Computed values

With DFT-r2SCAN, we obtain for a (10-10)-oriented dimolybdenum nitride surface (P6_3/mmc) a surface energy of 2.7 J/m^2.
With DFT-r2SCAN, we obtain for Be1 N4 Si2 Zn1 (Pc) a net magnetization of 0.0 μ_B/atom.
Calculations on Br1 S1 Ta1 (F-43m) with DFT-r2SCAN yield a total spin magnetic moment with spin-orbit coupling of 0.48 μB per formula unit.
With DFT-r2SCAN, we obtain for Ga2 Se1 Si1 (I-42d) a Kurtz–Perry effective second-harmonic generation coefficient d_KP of 87.2 pm/V, a maximum SHG coefficient d for parallel pump and harmonic polarizations of 119 pm/V and a Miller's delta of 0.086 pm/V.
Calculations on Au3 Os5 Ta24 (Im-3) with DFT-r2SCAN yield a G of 120 GPa and a Young's modulus of 309 GPa.
With r²SCAN+rVV10, we obtain for a (100)-oriented indium monobismuthide surface (P4/nmm) (InBi termination above InBi) an electron work function of 4.3 eV.
With DFT-r2SCAN, we obtain for Ag7 F12 Pd1 (R-3) a ⟨V_Bader⟩(Ag) of 18.1 Å3, a ⟨V_Bader⟩(Pd) of 10.9 Å3 and a ⟨V_Bader⟩(F) of 13.4 Å3.
With rev-vdW-DF2, we obtain for Hf1 N4 Y3 (Cmmm) a density of states within about 0.2 eV of the Fermi energy of 0.141 states/eV per atom.
Calculations on interstitial gallium in gallium orthoniobate (C2/m) with r²SCAN with HSE06 band edges (remark: further charges may be stable) yield a PL FWHM (300 K, hole capture, initial charge -1) of 0.48 eV.
Calculations on GaVSe3 (P21/m) with r²SCAN+rVV10 shifted to the HSE06 gap yield a zero-frequency electronic refractive index of 3.05, an optical dielectric constant of 9.31, a refractive index at a wavelength of 589 nm of 2.47, an optical birefringence (λ → ∞) of 0.156, a birefringence at 589 nm of 1.326 and a direct absorption onset at α = 1 μm⁻¹ of 1.43 eV.
Calculations on melt-quenched amorphous SiAsSe (atomic ratio Si:As:Se = 8:36:56) with r²SCAN+D3 (remark: a learned potential made the glass) yield a form. energy of -0.114 eV per atom.
With EAM (force field), we obtain for Ni2 Pd1 Pt1 (P4/mmm) a Hill-averaged shear modulus G_H of 54.93 GPa, an E_VRH of 150.9 GPa, an elastic stiffness constant C11 of 248.5 GPa, an elastic stiffness constant C12 of 166.1 GPa, an elastic stiffness constant C13 of 182.2 GPa and an elastic stiffness constant C33 of 225.2 GPa.